First-principles data

| crystal | symmetry | system | method | remark | result | measured |
|---|---|---|---|---|---|---|
| K2NiF4-type Sr2ZrO4 | - | n-type conduction | HSE06 + spin-orbit coupling | - | thermopower S with 1e+18 carriers/cm³ at 900 K -619 μV K⁻¹; thermopower S with 1e+19 carriers/cm³ at 900 K -420 μV K⁻¹; thermopower S with 1e+20 carriers/cm³ at 900 K -223 μV K⁻¹; thermopower S with 1e+21 carriers/cm³ at 900 K -53 μV K⁻¹ | - |
| intermetallic LaCoAl3 | Pnma, No. 62 | - | r²SCAN | - | largest sphere-integrated spin magnetisation 0.72 μB | - |
| Al2O3 with a largely disordered Zr3Pt metal gate, interfacial oxygen 4.5 nm⁻² | - | - | r²SCAN | a learned potential made the glass; this method failed its lab check | WF_eff 3.604 eV | - |
| Ga2Te3 | Cc | - | r²SCAN + spin-orbit coupling | The undoped crystal's own electrons and holes change the coefficient by 10 μV/K or more up to 10¹⁸ per cm³ at 900 K, and the second set's often at heavier doping and lower temperature too. Those values hang on the gap, and on giving electrons and holes the same relaxation time. r2SCAN usually makes a gap too narrow. HSE06 gives these bands a gap of 1.15 eV | 600 K conductivity-to-relaxation-time ratio (undoped) 0.0021 ×10¹⁸ per Ω m s; 900 K conductivity-to-relaxation-time ratio (undoped) 0.057 ×10¹⁸ per Ω m s | - |
| NH4SbF6 | C2/c, No. 15 | - | r²SCAN+rVV10 shifted to the HSE06 gap | - | photon energy at which the direct absorption coefficient reaches 1 μm⁻¹ 7.98 eV; computed energy difference ΔE (absorption onset minus band gap) 0.30 eV; photon energy at which the direct absorption coefficient reaches 10 μm⁻¹ 8.34 eV; direct contribution to the absorption coefficient at 589 nm 0.00 per μm; ideal solar cell efficiency for a 0.5 μm thick absorber with direct absorption only 0.0 % | - |
| Sc2(SO4)3 | R-3, No. 148 | - | r²SCAN | - | theoretical density 2.52 g/cm³; energy relative to the most stable decomposition products -324 meV/atom; E_coh 5.25 eV atom⁻¹ | density 2.579 g/cm³ |
| Y5Sc3As8 (yttrium scandium arsenide) | R-3m, No. 166 | - | HSE | - | computed VBM–CBM gap 0.0 eV | - |
| intermetallic BaLa3Ru | Pmmm, No. 47 | - | r²SCAN | - | unscreened free-carrier plasma energy ħω_p 2.73 eV; minimum unscreened ħω_p over polarizations 2.20 eV; lowest-energy plasmon 9.29 eV; −ε_1/ε_2 at 633 nm 0.10; solar absorptance at zero transmittance 44 %; luminous transmittance T_lum for a 10 nm thin film 29 % | - |
| amorphous Sn62Ge16In11Zn11 oxide | - | - | r²SCAN+rVV10 | a learned potential made the glass | Cahill minimum lattice thermal conductivity at room temperature 0.95 W/(m K); Cahill minimum lattice thermal conductivity κ_min at high temperature 1.1 W/(m K); compressional wave velocity 5.09 km/s; shear wave velocity 2.66 km/s | - |
| ZnMoO4 (zinc molybdenum oxide) | P2/c, No. 13 | -4.5% biaxial strain in (100), no Poisson relaxation | HSE | - | average nearest-neighbour interatomic distance 1.817 Å; shortest Mo–X distance (X in the first shell) 1.746 Å; distance from Mo to its farthest first-shell neighbor 1.850 Å | - |
| intermetallic Mg6NiBi2 | P-62m, No. 189 | - | r²SCAN | - | ε″ (interband, 3 eV) 19; ε″ (interband, 5 eV) 4.3 | - |
| CsIn2Sb2 (cesium indium antimonide) | P-3m1, No. 164 | - | r²SCAN+rVV10 | - | total magnetic moment per atom 0.0 μB/atom | - |
| SrCo2PAs | I4mm, No. 107 | - | GGA-PBEsol | - | unit-cell parameter a 3.777 Å; lattice constant c 11.65 Å; theoretical density 6.223 g/cm³; average nearest-neighbour interatomic distance 2.400 Å; shortest interatomic distance 2.177 Å | - |
| Ca2Pd4GaSb3 (calcium palladium gallium antimonide) | P-4m2, No. 115 | - | r²SCAN | - | PDOS(E_F) of calcium 3d orbitals per eV per atom of Ca 0.36; PDOS(E_F) of palladium 4d orbitals per eV per atom of Pd 0.33; PDOS(E_F) of gallium 4s orbitals per eV per atom of Ga 0.13; PDOS(E_F) of gallium 4p orbitals per eV per atom of Ga 0.45; PDOS(E_F) of antimony 5s orbitals per eV per atom of Sb 0.057; PDOS(E_F) of antimony 5p orbitals per eV per atom of Sb 0.55 | - |
| Ba2RhPt4Sb3 | P-4m2 | - | r²SCAN | - | computed band gap including spin-orbit coupling 0.00 eV | - |
| Rb3Na3MgBr8 (rubidium sodium magnesium bromide) | R-3m, No. 166 | - | r²SCAN + spin-orbit coupling | - | valence-band spin splitting Δ_v 0.00 meV; linear spin-splitting coefficient for holes 0.00 eV Å; energy separation of the spin-split conduction bands 0.00 meV; conduction band spin splitting parameter α_c 0.00 eV Å | - |
| intermetallic Sr3Ag | Pnma, No. 62 | - | r²SCAN | - | E_above_hull 0.0 meV/atom; E_coh 2.21 eV atom⁻¹; theoretical density 3.58 g/cm³ | - |
| SrY2Se4 (strontium yttrium selenide) | Pnma, No. 62 | - | r²SCAN and r²SCAN+rVV10 | - | static ε_r 16 | - |
| Ba3CoO5 (barium cobalt oxide) | I4/mcm, No. 140 | - | r²SCAN+U and HSE06 | - | frequency of the most intense IR-active phonon 646 1/cm; highest infrared intensity among the vibrational modes 1322 km/mol; total integrated IR intensity 5642 km/mol; ω_LO,max 714 1/cm | - |
| Ti2V2O9 | C2/c | gap: HSE06, wavelength: 248, period: 100, width: 30, height: 150 | Meep, on r²SCAN with the gap of HSE06 | - | 248 nm extinction ratio as a wire-grid polarizer 47.6 dB; WGP transmittance at 248 nm 40 % | - |
| Li2Ta2SeTe3 | P3m1 | at 2 GPa | GGA-PBEsol | - | electron effective mass 0.40 mₑ | - |
| V5Sb(PO4)6 | P1, No. 1 | - | r²SCAN+U | - | V/N 12 A^3/atom | - |
| intermetallic TiTaPt2 | P4/mmm, No. 123 | - | r²SCAN | - | electron occupation of the 3d subshell per titanium atom 2.9; DOS-weighted average of E − E_F over occupied Ti 3d states -2.10 eV; electron occupation of the 5d subshell per tantalum atom 4.0; DOS-weighted average of E − E_F over occupied Ta 5d states -2.81 eV; electron occupation of the 5d subshell per platinum atom 8.8; DOS-weighted average of E − E_F over occupied Pt 5d states -4.30 eV | - |
| Mn3Cr2Sn(PO4)6 | P1, No. 1 | - | HSE | - | computed VBM–CBM gap 1.4 eV | - |
| perovskite RbMnF3 | Pm-3m | - | r²SCAN+U | - | bulk/shear modulus ratio 2.05; longitudinal sound velocity v_L 5.16 km/s; transverse speed of sound 2.80 km/s; average speed of sound 3.13 km/s; characteristic Debye temperature Θ 375 K; κ_L,min 0.97 W/(m K) | longitudinal speed of sound 5.12 km/s (perovskite structure, polycrystal), transverse speed of sound 2.811 km/s (perovskite, 300 K, Hill average of measured single-crystal constants, ultrasonic pulse), Debye temperature 376.6 K (perovskite (cubic), 295 K, from elastic constants, from room-temperature elastic constants, Hill average) |
| Ga3P2Sb | I-4m2 | at 6 GPa | r²SCAN | - | frequency of the lowest Γ-point optical mode (negative values denote imaginary frequencies) 66.71 1/cm; average lattice thermal conductivity at room temperature 28.86 W/(m K); κ_L perpendicular to c at room temperature 32.81 W/(m K); directionally averaged lattice thermal conductivity at room temperature without isotope scattering 30.10 W/(m K) | - |
| intermetallic Ca3Ga3Al2 | Cmcm, No. 63 | - | r²SCAN | - | bulk resistivity times mean free path along the axis where the product is largest 62.6 ×10⁻¹⁶ Ω m² | - |
| NaHg2O2Br | P6222, No. 180 | - | r²SCAN | - | V/N 21 A^3/atom | - |
| CaAu2F12 (calcium gold fluoride) | C2, No. 5 | n-type conduction | HSE06 + spin-orbit coupling | The electrons are so heavy that they may hop rather than move in bands, which the calculation assumes | highest power factor normalised by the relaxation time at room temperature 9.4 ×10¹⁰ W/(m K² s) | - |
| La2MnSnO6 (lanthanum manganese tin oxide) | R-3, No. 148 | - | r²SCAN + spin-orbit coupling | - | magnetic anisotropy energy density 0.015 MJ/m³; E_MAE 0.013 meV per magnetic atom | - |
| Zn7(SO4)2(OH)10 | P-1, No. 2 | - | r²SCAN | - | elastic stiffness constant C24 12.3 GPa; elastic stiffness constant C25 5.1 GPa; elastic stiffness constant C26 8.2 GPa; elastic stiffness constant C34 -8.2 GPa; elastic stiffness constant C35 8.2 GPa; elastic stiffness constant C36 3.8 GPa | - |
| SrNiTeO6 | P312 | - | r²SCAN+U+rVV10 | - | bulk modulus 116 GPa | - |